Simulation summary

Q: What does r2SCAN+rVV10 give for Sc3SbTe3 (I4132, cubic)?
A: The volume per atom is 28 A^3/atom.

Task: estimate the r2SCAN+rVV10 result for HfFeNiSi2 (I-4m2, tetragonal).
Answer: volume per atom 13 A^3/atom

Q: What does r2SCAN give for Ba3ScB9O18 (P63/m)?
A: The volume per atom is 12 A^3/atom.

Q: What does HSEsol give for Al32Sn15Te16Se (P-4, tetragonal)?
A: The volume per atom is 29 A^3/atom.

Q: What does PBEsol give for Mg2WMoN4 (P-6m2, hexagonal)?
A: The volume per atom is 10 A^3/atom.

Q: What does WC give for TaInS2 (P-6m2, hexagonal)?
A: The volume per atom is 20 A^3/atom.

Q: What does r2SCAN+U give for Cs3U2O7 (Cmcm, orthorhombic)?
A: The volume per atom is 19 A^3/atom.

Task: estimate the vdW-DF3-opt1 result for Ba3As2Bi (P-62m, hexagonal).
Answer: volume per atom 38 A^3/atom

Q: What does r2SCAN give for BaC6 (P63/mmc)?
A: The volume per atom is 12 A^3/atom.

Task: estimate the r2SCAN result for Li2ZrSn3S6 (C2/m, monoclinic).
Answer: volume per atom 22 A^3/atom

Task: estimate the r2SCAN+rVV10 result for ordered Sr0.5Ca0.5Sb2 (P-1, triclinic).
Answer: volume per atom 30 A^3/atom

Q: What does HSE06 give for Pd2Zn3 (R-3m, rhombohedral)?
A: The volume per atom is 14 A^3/atom.

Task: estimate the r2SCAN result for Cr2Ni5Rh5 (C2/m, monoclinic).
Answer: volume per atom 12 A^3/atom

Q: What does r2SCAN give for TaAu2Pd (Pmmn, orthorhombic)?
A: The volume per atom is 17 A^3/atom.

Task: estimate the r2SCAN result for CuZn7 (Fm-3m, cubic).
Answer: volume per atom 14 A^3/atom

Q: What does r2SCAN+rVV10 give for Au2GaBr6 (C2/c)?
A: The volume per atom is 36 A^3/atom.

Task: estimate the PET-MAD-S 1.6 (machine-learned potential) result for HfSi4C4Sn (Cm, monoclinic) (+1.5% biaxial strain in the (001) plane).
Answer: volume per atom 14 A^3/atom

Q: What does PBEsol give for Ac3O4 (P-3m1, trigonal)?
A: The volume per atom is 20 A^3/atom.

Q: What does r2SCAN give for CaSc3O5 (Cmcm)?
A: The volume per atom is 12 A^3/atom.

Task: estimate the r2SCAN result for Ca2Pd17 (R-3m, rhombohedral).
Answer: volume per atom 17 A^3/atom

Task: estimate the r2SCAN+rVV10 result for MoNi3P5 (Pmn21, orthorhombic).
Answer: volume per atom 13 A^3/atom

Q: What does PBEsol give for K2Li2SeTe (P4mm, tetragonal) (+2.4% uniaxial strain along [110])?
A: The volume per atom is 27 A^3/atom.

Task: estimate the r2SCAN+rVV10 result for Hf2WO7 (P21, monoclinic).
Answer: volume per atom 12 A^3/atom

Q: What does r2SCAN+rVV10 give for LiPbPuCl6 (P-31c, trigonal)?
A: The volume per atom is 27 A^3/atom.